First-principles data

crystal & symmetry & case & functional & result \\
\hline
tetragonal SrGe3 & I4/mmm & - & r²SCAN & nearest-neighbour spacing d(Ge–Ge) 2.51 Å; dNN(Sr–Ge) 3.28 Å \\
monoclinic SrYbCN2Cl2 & Cm & - & r2SCAN + SOC & r2SCAN gap with SOC 0.49 eV \\
orthorhombic CoFeCrYC & Pmmm & -4.5% biaxial strain in the (001) plane, other dimensions held & LDA & N(E) within ~0.2 eV of EF 0.905 states/eV per atom; largest on-site spin moment 0.000 μ_B \\
orthorhombic nickel(III) phosphate & Pna2_1 & - & r2SCAN+U & volume per atom 14.1 A^3/atom \\